Calculated properties

Calculations on tetragonal CrVH4 (space group P4/mmm) with r2SCAN yield a net magnetic moment of 0.00 μB per formula unit. Calculations on cubic Co4Fe3Mn5Si4 (space group P-43m) with PBEsol (remark: doubtful; another spin order may be lower) yield a magnetic moment per formula unit of 15.00 μB. Calculations on cubic InZn2CsF6 (space group Fm-3m) with HSE06 yield a magnetic moment per formula unit of 0.00 μB. Calculations on trigonal FeCuO2 (space group P3m1) with r²SCAN+U yield a net magnetic moment of 0.00 μB/formula unit. Calculations on β-MoZnO4 with r2SCAN yield a magnetic moment of 0.00 μB/formula unit. With r2SCAN, we obtain for AuCd-type PtMo a net magnetic moment of 0.00 μB per formula unit. With r2SCAN, we obtain for rhombohedral WBa2PN5 (space group R3m) a net moment of 0.00 μB/formula unit. With HSE06+D3(BJ), we obtain for triclinic C14H22CuN4 (space group P-1) (remark: doubtful: the cell isn't fully relaxed; another spin order may be lower) a magnetic moment per formula unit of 1.00 μB. Calculations on trigonal Ag3K2BH4 (space group P3) with r²SCAN+rVV10 yield a net magnetic moment of 0.00 μB per formula unit. With LAK, we obtain for rhombohedral Fe5Ta3 (space group R32) (remark: another spin order may be lower) a total magnetic moment of 9.05 μB per formula unit. With r²SCAN+U+rVV10, we obtain for MnFeI4 (space group P-42c) a total magnetic moment of 1.00 μB/formula unit. With r2SCAN, we obtain for double perovskite FeCrBi2O6 a magnetic moment of 0.00 μB per formula unit. Calculations on monoclinic Au5V (space group P2/m) with HSEsol yield a magnetic moment of 0.00 μB/formula unit. Calculations on CsBa2NiO4 (space group P4/mbm) with r²SCAN+U (remark: the magnetic order is undecided) yield a total magnetic moment per formula unit of 0.00 Bohr magnetons. Calculations on tetragonal AgPt (space group P4/mmm) with r2SCAN yield a total magnetic moment of 0.00 μB/formula unit. With r2SCAN, we obtain for tetragonal RhLi4 (space group I4/mmm) a magnetic moment of 0.00 μB per formula unit. Calculations on inverse spinel CuFe2O4 (space group Imma) with PBE+D3 (remark: D3 may have made this false) yield a net magnetic moment of 0.95 μB per formula unit. Calculations on cubic CoIrScGe (space group F-43m) with v2-sregTM (remark: another spin order may be lower) yield a magnetic moment of 1.03 μB/formula unit. With HSEsol, we obtain for CaPm31N31S (space group P1) (remark: 4f moments left out) a net magnetic moment of 0.00 μB/formula unit. With HSE06, we obtain for trigonal Al7Ag8BO16 (space group P-3m1) a magnetic moment per formula unit of 0.00 μB. With r2SCAN, we obtain for MoO (space group P-1) a total spin moment of 0.00 μB per formula unit. Calculations on elpasolite BiNaCs2Cl6 with r²SCAN+rVV10 yield a net moment of 0.00 μB/formula unit. With r2SCAN, we obtain for hexagonal AgBaP (space group P6_3/mmc) a total magnetic moment of 0.00 μB/formula unit. Calculations on cubic Cd3Zr (space group Pm-3m) with r2SCAN yield a magnetic moment of 0.00 μB per formula unit. Calculations on tetragonal Cu3YBa2O6 with r2SCAN yield a net magnetic moment of 0.00 μB per formula unit. With optB86b-vdW, we obtain for HfTaSe (space group P4/nmm) a net magnetic moment of 0.00 μB per formula unit. With r2SCAN, we obtain for monoclinic LaKSiSe4 (space group P2_1) a net moment of 0.00 μB/formula unit. With r2SCAN, we obtain for monoclinic Co5Fe (space group C2/m) a net moment of 11.86 μB/formula unit. With optB86b-vdW, we obtain for hexagonal VSi2 a magnetic moment of 0.00 μB per formula unit. Calculations on bixbyite-type Fe2O3 with HSE06 (remark: other calculations of this phase find no net moment) yield a net moment per formula unit of 10.0 μB. Calculations on orthorhombic Mg2SiO4 (space group Cmc2_1) with HSE06 yield a net moment per formula unit of 0.00 μB. With r²SCAN+rVV10, we obtain for wurtzite HgS a magnetic moment per formula unit of 0.00 μB.